Task: estimate the r2SCAN with HSE06 band edges result for S(Cd) in tetragonal Cd5OS4 (I-4m2) (Wyck. 4e, frac. coords 0 0 0.22, defect's lowest-energy growth limit) (remark: further charges may be stable).
Answer: formation energy with Fermi level at valence band top (charge +2) 1.25 eV

Task: estimate the DFT-r2SCAN result for a tetragonal Li2MnSiS4(101) slab (I-4) (remark: may be polar).
Answer: surface energy 0.6 J/m2

Q: What does DFT-HSE06 give for a triclinic Pb2HgCrO6(001) slab (P-1) (O-terminated, with PbO beneath, from the bulk band edges)?
A: The surface ionization energy is 7.0 eV.

Q: What does r2SCAN+rVV10 give for monoclinic Ba3Ge2Bi3 (C2/m)?
A: The band centre from the Fermi level (filled shells, Bi 6s) is -10.59 eV, the electrons per atom (filled shells, Bi 6p) is 4.0 and the band centre from the Fermi level (filled shells, Bi 6p) is -2.02 eV.

Q: What does DFT-PBEsol give for Te2SeSO8 (Cm)?
A: The volume is 15 Å³/atom.

Q: What does DFT-r2SCAN give for gamma2-AuZn3?
A: The shear modulus is 29.4 GPa, the Young's modulus is 81.4 GPa, the Poisson ratio is 0.38, the density is 10.8 g/cm³, the hydrostatic bulk modulus is 117 GPa and the universal anisotropy index is 0.93.

Task: estimate the r2SCAN+rVV10 result for rhombohedral Ba4HfS6 (R-3c).
Answer: nearest neighbours (Hf–S) 2.57 Å and nearest neighbours (Ba–S) 3.08 Å

Q: What does DFT-r2SCAN give for orthorhombic YWFe6Co5 (Imm2)?
A: The formation energy is 0.0 eV/atom.

Task: estimate the DFT-r2SCAN result for Cr2VS4 (C2/m) (at 300 K).
Answer: lattice thermal conductivity within one 100 nm grain (a) 6.2 W/(m K), lattice thermal conductivity within one 100 nm grain (b) 10 W/(m K) and lattice thermal conductivity within one 100 nm grain (c) 7.8 W/(m K)

Q: What does DFT-r2SCAN give for hexagonal Sr2Zn2SnSi (P-6m2)?
A: The electrons per atom (filled shells, Si 3p) is 4.2 and the band centre from the Fermi level (filled shells, Si 3p) is -2.20 eV.

Q: What does DFT-r2SCAN give for monoclinic Sr2Ca2Pd3 (C2/m)?
A: The bulk modulus is 36 GPa.

Task: estimate the DFT-r2SCAN result for monoclinic RbV5S8 (Cm).
Answer: electron density of states mass 2.1 m_e, effective density of conduction states at 300 K 7.8e+19 per cm³, distance to the next conduction band of its spin 0.10 eV, distance to the conduction bottom of the other spin 0.23 eV, hole mass 1.7 m_e and hole density of states mass 1.2 m_e

Task: estimate the DFT-r2SCAN result for orthorhombic Na2AlI3 (Immm).
Answer: volume 35 Å³/atom

Task: estimate the HSE06+BSE result for zincblende BeS (F-43m) (-2% uniaxial deformation along [001]).
Answer: energy of the lowest bright exciton 6.336 eV and refractive index at 589 nm with excitons 2.505

Task: estimate the DFT-r2SCAN result for YHf4Ir5 (P4/mmm) (remark: elastically unstable).
Answer: density 16.2 g/cm³

Q: What does DFT-r2SCAN give for orthorhombic Fe5Ir (Cmmm)?
A: The colour CIELAB (L*) is 80, the colour CIELAB (a*) is 0.00, the colour CIELAB (b*) is 5 and the colour CIELAB (C*) is 5.

Task: estimate the DFT-PBEsol result for monoclinic Sc3Co6ZnIn2 (C2/m).
Answer: volume 14 Å³/atom

Task: estimate the r2SCAN+rVV10 shifted to the HSE06 gap result for Ra2TeSe2 (I4/mmm).
Answer: refractive index at long wavelengths 2.59, electronic permittivity 6.72, refractive index at 589 nm 2.91, birefringence at long wavelengths 0.849, birefringence at 589 nm 1.313 and onset of direct absorption at 1 per μm 2.58 eV

Q: What does DFT-HSE06 give for holes in matlockite-type TbOCl?
A: The Seebeck coefficient at 600 K (doping 1e+18 per cm³) is 794 μV/K, the Seebeck coefficient at 600 K (doping 1e+19 per cm³) is 596 μV/K, the Seebeck coefficient at 600 K (doping 1e+20 per cm³) is 399 μV/K and the Seebeck coefficient at 600 K (doping 1e+21 per cm³) is 216 μV/K.

Task: estimate the DFT-r2SCAN result for monoclinic La4Ni2Cu (Cc).
Answer: field gradient Vzz (Cu) 6.43 ×10²¹ V/m², field gradient's asymmetry (Cu) 0.66, quadrupole coupling size (Cu) 34.2 MHz and highest NQR line (Cu) 18.3 MHz

Q: What does r2SCAN+rVV10 give for ZrSiTe (P4/nmm)?
A: The compliances at 0 K (S11 + S12) is 5.58 1/TPa, the compliances at 0 K (S13) is -4.37 1/TPa and the compliances at 0 K (S33) is 34.5 1/TPa.

Q: What does DFT-r2SCAN give for scandium arsenide on diamond(111)?
A: The interface energy is 3.27 J/m².

Q: What does r2SCAN+rVV10 with HSE06 band edges give for Si vacancy in SiSe2 (I-42d) (remark: further charges may be stable)?
A: The emission width at 300 K (hole capture at charge -1) is 0.51 eV.

Q: What does r2SCAN+rVV10 give for β-PbO (Pbcm)?
A: The elastic constant (C44) is 41.6 GPa, the elastic constant (C55) is 11.8 GPa and the elastic constant (C66) is 2.7 GPa.